Calculated properties

1. half-Heusler NaCdAs, (110) slab, 4.6 Å thick film: r2SCAN+rVV10 calculated direct gap E_g,dir 0.869 eV
2. Li2TiV2O6 (lithium titanium vanadium oxide) (space group P-1): r2SCAN meta-GGA antiferromagnetic transition temperature 113 K, magnetic ordering temperature in the mean-field approximation 329 K, Curie–Weiss θ -98 K, magnon bandwidth W 122 meV, maximum magnon velocity v_max 28 km s⁻¹
3. BiSb4S8 (space group F-43m): r2SCAN+rVV10 volume per atom 28 Å³/atom
4. PtIrGeSi (space group Pm), (010) plane strained biaxially by -0.75%: r2SCAN+rVV10 mean density of states in a window of roughly ±0.2 eV centred on E_F 0.135 states/eV per atom
5. cadmium telluride (space group Im-3): HSE06 hybrid DFT calculated lowest direct bandgap 1.63 eV, calculated band-gap energy (incl. SOC) 1.43 eV [measured: CdTe (F-43m): band gap = 1.56 eV (bulk); CdTe (zinc blende, F-43m): band gap = 1.5 eV]
6. Sn2AsS (space group R-3m): SevenNet-0 (machine-learned potential) lowest optical phonon frequency at Γ (imaginary shown as negative) -86.09 cm-1
7. Cs2Ac2US6 (cesium actinium uranium sulfide) (space group C2/m): r2SCAN+rVV10 hole effective mass along b 5.0 m_0, hole effective mass along a 6.4 m_0
8. MgCoGe2O6 (space group P2_1/c): r2SCAN+U m_e* at 5° from c 0.36 m_0, m_n* at 5° to the bc-plane normal 0.39 m_0, electron effective mass along [010] 0.40 m_0